Compound  Symmetry  Theory  CV,m at 50 K [J/(mol K)]  CV,m at 100 K [J/(mol K)]  CV,m at 200 K [J/(mol K)]  CV,m at 298 K [J/(mol K)]  CV,m at 600 K [J/(mol K)]  CV,m at 1000 K [J/(mol K)]  measured
BaAu2GeS4  C2221  r²SCAN  76.0  121.6  167.2  183.2  195.2  197.6  -
delta-VN  -  r²SCAN  3.2  13.8  29.6  38.0  46.4  48.6  heat capacity = 9.08 cal/(mol K) (298.15 K, low-temperature calorimetry)
ZnPdGaO4  C2/m  r²SCAN  17.5  53.2  107.8  136.5  163.1  170.1  -
SrGaO(BO3)  Pccn  r²SCAN  24.5  57.4  95.9  119.0  152.6  165.2  -
Zn4MnS5  P3m1  r²SCAN  60  129  202  225  243  247  -
V2Cu3Sb4  P63/mmc  r²SCAN  88.2  157.5  201.6  213.3  221.4  223.2  -
CaCu3Ga2Ta2O12  Pn-3  r²SCAN  48  152  304  384  464  486  -
AgMgZn2Se4  I-42m  r²SCAN+rVV10  75.2  135.2  178.4  189.6  196.8  198.4  -
CaCu4P2  P4_2/mnm  r²SCAN  42.0  101.5  148.4  161.7  171.5  173.6  -
ordered Hf0.5Ti0.5O2  P-1  r²SCAN  6.9  20.4  42.6  55.2  68.7  72.6  -
rocksalt ZrN  Fm-3m  r²SCAN  4.6  16.2  31.8  39.8  47.0  48.8  heat capacity = 39.6 J/(mol K) (rock salt)
KNaTeO3·3H2O  P31c  r²SCAN  52  118  183  222  280  314  -
BaSrMg2F8  I-4  r²SCAN  65  144  226  258  288  295  -
MgFeGaO4  Imma  r²SCAN+U  9.8  40.6  98.7  130.2  161.7  169.4  -
orthorhombic BaF2  -  r²SCAN  20.4  45.0  64.2  69.6  73.5  74.4  BaF2 (Fm-3m): heat capacity = 71.1 J/(mol K) (300.7 K)
Gd2S3-type Y2O3  -  r²SCAN  13.5  42.0  83.0  101.5  118.0  122.0  Y2O3 (Ia-3): heat capacity = 102 J/(mol K) (298 K)
InSbTe3  P2_1/m  r²SCAN+rVV10  72.5  106.5  119.5  122.5  124.0  124.5  -
NpI3  Cmcm  r²SCAN+rVV10  63.6  88.0  96.4  98.4  99.6  99.6  -
CdGeO3 ilmenite  R-3  r²SCAN  15.5  38.0  74.0  94.0  115.0  121.0  -
Ag2FeGeSe4  Pmn2_1  r²SCAN  84.0  142.4  180.8  190.4  197.6  198.4  -
Na3InCl6  P-31c  r²SCAN+rVV10  82  166  222  236  246  248  -
Ga2TeSe4  I4/m  r²SCAN+rVV10  65.1  120.4  156.8  165.9  172.2  173.6  -
Tl2Mn(H2P2O7)2·2H2O  P-1  r²SCAN+U  121  214  338  431  589  673  -
Ca3Al2N4  Pnna  r²SCAN  19.8  63.9  129.6  167.4  206.1  217.8  -
GaGeAsSe  P3m1  r²SCAN+rVV10  31.2  61.6  86.0  93.2  98.0  99.2  -
CsCl-type PdIn  -  r²SCAN  26.2  41.0  47.4  48.8  49.6  49.8  -
Pb3O4  P42/mbc  r²SCAN  51.1  86.1  128.8  149.1  167.3  172.2  heat capacity = 147 J/(mol K) (298 K)
SnBr2  Pnma  r²SCAN+rVV10  45.3  64.2  72.0  73.5  74.4  74.7  heat capacity = 79 J/(mol K) (298.15 K)
MnRuSe2  P-4m2  r²SCAN+rVV10  29.2  61.2  86.4  93.2  98.0  99.2  -
Cs3Sb2I9  P63/mmc  r²SCAN+rVV10  262  319  340  346  349  349  -
Ba2SrTeO6  C2/m  r²SCAN  57  111  172  203  235  244  -
TmVO4  I41/amd  r²SCAN  18.0  51.0  90.6  110.4  135.6  144.0  -